TiVGe2Si2 [No. 22] by MACE-MPA-0 (machine-learned potential) -> volume of the conventional unit cell (Z = 4) 343.8 Å³, volume per atom 14.33 Å³
TiWGe2Si2 [No. 5] by PBEsol -> cell volume 172.6 Å³, number of atoms in the cell 12
VWPd [P4/nmm] by PBEsol -> unit cell volume (Z = 2) 86.55 Å³
AuYTe2 [No. 160] by rVV10 -> volume of the unit cell (hexagonal axes) 413.1 Å³, number of formula units Z 3
Na2Mg2CTe [No. 25] by PET-OMat-S (machine-learned potential) -> unit cell volume (6 atoms) 148.2 Å³
Pb3SnSe4 [No. 123] by PBE -> unit-cell volume 235.9 Å³, number of atoms in the cell 8, volume per atom 29.48 Å³
P4N4Br8 [No. 86] by r²SCAN+rVV10 -> unit cell volume (32 atoms) 770.9 Å³
MnFe3Ni8 [Fmmm] by MEAM (force field) -> cell volume V (48 atoms) 545.1 Å³, volume per atom 11.36 Å³
Ba3SrIr4 [No. 6] by PET-OMat-S (machine-learned potential) -> unit cell volume 245.7 Å³, number of formula units Z 1, volume per atom 30.71 Å³
Ag2MgGeSe4 [I-4] by r²SCAN+rVV10 -> cell volume 406.7 Å³, number of atoms in the cell 16, volume per atom 25.42 Å³
AlB2-type NbB2 [P6/mmm] by mBEEF -> unit cell volume 27.27 Å³, number of formula units Z 1
TiPdAg2 [No. 59] by EAM (force field) -> conventional cell volume (Z = 2) 134.4 Å³
Sr3RhC3P2N [Pm] by r²SCAN+rVV10 -> unit cell volume 422.5 Å³, number of formula units Z 2
Hf3O3N2 [No. 36] by r²SCAN -> unit cell volume (Z = 4) 443.8 Å³
KAgF2 [No. 141] by HSE06 -> unit cell volume (Z = 4) 280.2 Å³
In4GaAl2P7 [R3m] by PBE -> volume of the conventional unit cell (hexagonal axes, Z = 3) 1023 Å³, volume per atom 24.37 Å³